First-principles data

1. In$_3$Al$_4$P$_7$ [R3m, no. 160]: r2SCAN wavenumber of the lowest-lying optical phonon at the Brillouin zone centre (negative if imaginary) 39.00 cm^-1
2. Rh$_2$Pd$_6$Zn$_6$Te [P4mm, no. 99]: r2SCAN incompressibility 146 GPa
3. Ir$_2$RhAg [Pmm2, no. 25]: r²SCAN+SOC cell volume per atom 14.8 Å^3/atom
4. La$_2$GeMoO$_8$ [I$\bar{4}$, no. 82], electron carriers: HSE06 + spin-orbit coupling Seebeck coefficient (1e+18 cm⁻³ doping, 900 K) -796 μV/K, Seebeck coefficient (1e+19 cm⁻³ doping, 900 K) -598 μV/K, Seebeck coefficient (1e+20 cm⁻³ doping, 900 K) -400 μV/K, Seebeck coefficient (1e+21 cm⁻³ doping, 900 K) -204 μV/K